Computed values

* Sr$_{3}$La$_{2}$N$_{4}$ (strontium lanthanum nitride) (#12), (31$\bar{2}$) surface, La-terminated, with Sr$_{3}$N$_{4}$ beneath: DFT (r2SCAN) surface energy 0.55 J/m2